DFT results

Calculations on Y₂Ni₂Au (space group No. 127) with r2SCAN meta-GGA yield an yttrium 4d occupation number per atom of 2.2, a centroid of the occupied Y 4d PDOS (E_F = 0) of -2.48 eV, a nickel 3d occupation number per atom of 8.9, a centroid of the occupied Ni 3d PDOS (E_F = 0) of -1.84 eV, a gold 5d occupation number per atom of 9.6 and a centroid of the occupied Au 5d PDOS (E_F = 0) of -4.89 eV.
Calculations on Sc₆PtBi₂ (space group No. 189) with r2SCAN meta-GGA yield a bismuth 6p occupation number per atom of 4.0 and a centroid of the occupied Bi 6p PDOS (E_F = 0) of -3.34 eV.
With r2SCAN meta-GGA, we obtain for Ca2GeSi (space group P21/m) a germanium 4s occupation number per atom of 1.6, a centroid of the occupied Ge 4s PDOS (E_F = 0) of -8.87 eV, a germanium 4p occupation number per atom of 3.6, a centroid of the occupied Ge 4p PDOS (E_F = 0) of -2.83 eV, a silicon 3p occupation number per atom of 3.6 and a centroid of the occupied Si 3p PDOS (E_F = 0) of -2.71 eV.
With r2SCAN meta-GGA, we obtain for LuNiSi₃ (space group No. 65) a silicon 3p occupation number per atom of 2.9 and a centroid of the occupied Si 3p PDOS (E_F = 0) of -4.14 eV.
Calculations on Li₄GaAl₃O₈ (space group No. 166) with r2SCAN meta-GGA yield a gallium 4s occupation number per atom of 0.5, a barycentre of the filled part of the Ga 4s band referenced to the valence band edge E_v of -5.44 eV, a gallium 4p occupation number per atom of 0.8, a barycentre of the filled part of the Ga 4p band referenced to the valence band edge E_v of -3.50 eV, an aluminum 3p occupation number per atom of 0.7 and a barycentre of the filled part of the Al 3p band referenced to the valence band edge E_v of -3.40 eV.
Calculations on C₁₀H₈Cu₂N₈ (space group No. 14) with r2SCAN+rVV10 yield a copper 3d occupation number per atom of 9.7, a barycentre of the filled part of the Cu 3d band referenced to the valence band edge E_v of -1.16 eV, a carbon 2p occupation number per atom of 2.6, a barycentre of the filled part of the C 2p band referenced to the valence band edge E_v of -6.29 eV, a nitrogen 2p occupation number per atom of 3.3 and a barycentre of the filled part of the N 2p band referenced to the valence band edge E_v of -6.03 eV.
Calculations on YAu₂Al₃ (space group No. 12) with r2SCAN meta-GGA yield an yttrium 4d occupation number per atom of 2.1, a centroid of the occupied Y 4d PDOS (E_F = 0) of -2.39 eV, a gold 5d occupation number per atom of 9.5, a centroid of the occupied Au 5d PDOS (E_F = 0) of -5.91 eV, an aluminum 3p occupation number per atom of 2.4 and a centroid of the occupied Al 3p PDOS (E_F = 0) of -3.76 eV.
With r2SCAN meta-GGA, we obtain for Ba₂IrAuC (space group No. 123) a barium 5p occupation number per atom of 6.0, a centroid of the occupied Ba 5p PDOS (E_F = 0) of -13.76 eV, an iridium 5d occupation number per atom of 8.0, a centroid of the occupied Ir 5d PDOS (E_F = 0) of -2.43 eV, a gold 5d occupation number per atom of 9.9 and a centroid of the occupied Au 5d PDOS (E_F = 0) of -4.35 eV.
Calculations on cubic perovskite CsPbF₃ with r2SCAN meta-GGA yield a fluorine 2p occupation number per atom of 5.7 and a barycentre of the filled part of the F 2p band referenced to the valence band edge E_v of -4.05 eV.
With r2SCAN meta-GGA, we obtain for Y₂Zr₂O₅Se₂ (space group No. 139) an yttrium 4d occupation number per atom of 1.4, a barycentre of the filled part of the Y 4d band referenced to the valence band edge E_v of -3.23 eV, a zirconium 4d occupation number per atom of 1.8, a barycentre of the filled part of the Zr 4d band referenced to the valence band edge E_v of -5.22 eV, an oxygen 2p occupation number per atom of 4.9 and a barycentre of the filled part of the O 2p band referenced to the valence band edge E_v of -4.39 eV.
With r2SCAN+U, we obtain for Mn3Fe2Sb(PO4)6 (space group P1) a manganese 3d occupation number per atom of 4.8, a barycentre of the filled part of the Mn 3d band referenced to the valence band edge E_v of -4.04 eV, an iron 3d occupation number per atom of 6.1, a barycentre of the filled part of the Fe 3d band referenced to the valence band edge E_v of -3.41 eV, an antimony 5s occupation number per atom of 0.7 and a barycentre of the filled part of the Sb 5s band referenced to the valence band edge E_v of -11.59 eV.
With r2SCAN meta-GGA, we obtain for AcScUO₆ (space group No. 163) a uranium 6d occupation number per atom of 1.7, a barycentre of the filled part of the U 6d band referenced to the valence band edge E_v of -3.12 eV, a uranium 5f occupation number per atom of 2.4, a barycentre of the filled part of the U 5f band referenced to the valence band edge E_v of -1.71 eV, an oxygen 2p occupation number per atom of 4.7 and a barycentre of the filled part of the O 2p band referenced to the valence band edge E_v of -1.93 eV.
With r2SCAN meta-GGA, we obtain for Ba₂Ge₅N₈ (space group No. 31) a nitrogen 2p occupation number per atom of 4.4 and a barycentre of the filled part of the N 2p band referenced to the valence band edge E_v of -2.86 eV.
With r2SCAN meta-GGA, we obtain for Sr2Ca2Ag15 (space group R-3m) a silver 4d occupation number per atom of 9.9 and a centroid of the occupied Ag 4d PDOS (E_F = 0) of -4.94 eV.
With r2SCAN meta-GGA, we obtain for Y₂Co₅Ga₂ (space group No. 166) an yttrium 4d occupation number per atom of 2.3, a centroid of the occupied Y 4d PDOS (E_F = 0) of -2.31 eV, a cobalt 3d occupation number per atom of 7.8, a centroid of the occupied Co 3d PDOS (E_F = 0) of -2.18 eV, a gallium 4s occupation number per atom of 1.2 and a centroid of the occupied Ga 4s PDOS (E_F = 0) of -7.09 eV.
With r2SCAN meta-GGA, we obtain for Sr₃RhTi₂O₉ (space group No. 164) a rhodium 4d occupation number per atom of 6.9, a centroid of the occupied Rh 4d PDOS (E_F = 0) of -3.77 eV, a titanium 3d occupation number per atom of 2.0, a centroid of the occupied Ti 3d PDOS (E_F = 0) of -4.20 eV, an oxygen 2p occupation number per atom of 5.0 and a centroid of the occupied O 2p PDOS (E_F = 0) of -3.30 eV.
Calculations on Sr₅Bi₂Sb₂ (space group No. 64) with r2SCAN+rVV10 yield an antimony 5p occupation number per atom of 4.4 and a barycentre of the filled part of the Sb 5p band referenced to the valence band edge E_v of -2.49 eV.
With r2SCAN+U, we obtain for LiAc2MoO6 (space group P21/c) an actinium 6d occupation number per atom of 1.0, a barycentre of the filled part of the Ac 6d band referenced to the valence band edge E_v of -4.21 eV, an actinium 5f occupation number per atom of 0.4, a barycentre of the filled part of the Ac 5f band referenced to the valence band edge E_v of -3.64 eV, a molybdenum 4d occupation number per atom of 3.4 and a barycentre of the filled part of the Mo 4d band referenced to the valence band edge E_v of -5.04 eV.
With r2SCAN meta-GGA, we obtain for BaPtAgIn (space group No. 160) an indium 5s occupation number per atom of 1.4, a centroid of the occupied In 5s PDOS (E_F = 0) of -6.01 eV, an indium 5p occupation number per atom of 2.5 and a centroid of the occupied In 5p PDOS (E_F = 0) of -2.75 eV.
With r2SCAN+rVV10, we obtain for Ga2SnCl8 (space group C2/m) a chlorine 3p occupation number per atom of 5.4 and a barycentre of the filled part of the Cl 3p band referenced to the valence band edge E_v of -2.12 eV.
Calculations on Ba(XeF₂)₅(AsF₆)₂ (space group No. 69) with r2SCAN meta-GGA yield a xenon 5p occupation number per atom of 4.6, a barycentre of the filled part of the Xe 5p band referenced to the valence band edge E_v of -2.36 eV, a fluorine 2p occupation number per atom of 5.5 and a barycentre of the filled part of the F 2p band referenced to the valence band edge E_v of -2.76 eV.
With r2SCAN meta-GGA, we obtain for Ba₂ZnGa₃Sn₄ (space group No. 115) a gallium 4p occupation number per atom of 2.3, a centroid of the occupied Ga 4p PDOS (E_F = 0) of -3.74 eV, a tin 5s occupation number per atom of 1.4, a centroid of the occupied Sn 5s PDOS (E_F = 0) of -7.45 eV, a tin 5p occupation number per atom of 3.0 and a centroid of the occupied Sn 5p PDOS (E_F = 0) of -2.97 eV.
Calculations on Ca₂CuHfSe₅ (space group No. 36) with r2SCAN meta-GGA yield a copper 3d occupation number per atom of 9.6, a centroid of the occupied Cu 3d PDOS (E_F = 0) of -2.54 eV, a hafnium 5d occupation number per atom of 2.7, a selenium 4p occupation number per atom of 4.9 and a centroid of the occupied Se 4p PDOS (E_F = 0) of -2.52 eV.
With r2SCAN+U+rVV10, we obtain for CsTlFeBr4 (space group P21/m) a cesium 5p occupation number per atom of 6.0, a barycentre of the filled part of the Cs 5p band referenced to the valence band edge E_v of -7.42 eV, a thallium 6s occupation number per atom of 2.0, a barycentre of the filled part of the Tl 6s band referenced to the valence band edge E_v of -3.87 eV, a thallium 6p occupation number per atom of 0.8 and an iron 3d occupation number per atom of 6.3.
With r2SCAN+rVV10, we obtain for NbVSe₅ (space group No. 11) a niobium 4d occupation number per atom of 4.0, a vanadium 3d occupation number per atom of 3.8, a centroid of the occupied V 3d PDOS (E_F = 0) of -2.14 eV, a selenium 4p occupation number per atom of 4.3 and a centroid of the occupied Se 4p PDOS (E_F = 0) of -3.60 eV.
With r2SCAN meta-GGA, we obtain for GdTa₃O₉ (space group No. 62) an oxygen 2p occupation number per atom of 4.9 and a barycentre of the filled part of the O 2p band referenced to the valence band edge E_v of -2.74 eV.
With r2SCAN meta-GGA, we obtain for Hf₃IrCu₂Al₃ (space group No. 189) a hafnium 5d occupation number per atom of 3.1, a centroid of the occupied Hf 5d PDOS (E_F = 0) of -2.14 eV, an iridium 5d occupation number per atom of 8.1, a centroid of the occupied Ir 5d PDOS (E_F = 0) of -3.35 eV, a copper 3d occupation number per atom of 9.6 and a centroid of the occupied Cu 3d PDOS (E_F = 0) of -3.59 eV.
Calculations on MgRhIrO₆ (space group No. 163) with r2SCAN meta-GGA yield a rhodium 4d occupation number per atom of 6.9, a centroid of the occupied Rh 4d PDOS (E_F = 0) of -3.39 eV, an iridium 5d occupation number per atom of 6.2, a centroid of the occupied Ir 5d PDOS (E_F = 0) of -4.80 eV, an oxygen 2p occupation number per atom of 4.9 and a centroid of the occupied O 2p PDOS (E_F = 0) of -3.92 eV.
With r2SCAN meta-GGA, we obtain for Y₄Zn₂InAl (space group No. 166) an indium 5p occupation number per atom of 2.7, a centroid of the occupied In 5p PDOS (E_F = 0) of -1.87 eV, an aluminum 3p occupation number per atom of 2.6 and a centroid of the occupied Al 3p PDOS (E_F = 0) of -1.82 eV.
Calculations on BaSn2O3 (space group Pca21) with r2SCAN+rVV10 yield a barium 5p occupation number per atom of 5.9, a barycentre of the filled part of the Ba 5p band referenced to the valence band edge E_v of -12.50 eV, a tin 5s occupation number per atom of 1.4, a barycentre of the filled part of the Sn 5s band referenced to the valence band edge E_v of -5.18 eV, a tin 5p occupation number per atom of 1.4 and a barycentre of the filled part of the Sn 5p band referenced to the valence band edge E_v of -3.56 eV.
With r2SCAN meta-GGA, we obtain for Nb₂Ni₉Ga (space group No. 123) a gallium 4p occupation number per atom of 2.7 and a centroid of the occupied Ga 4p PDOS (E_F = 0) of -4.53 eV.
Calculations on ZnCrSnSe₄ (space group No. 74) with r2SCAN meta-GGA yield a tin 5p occupation number per atom of 1.9, a selenium 4p occupation number per atom of 4.7 and a centroid of the occupied Se 4p PDOS (E_F = 0) of -3.74 eV.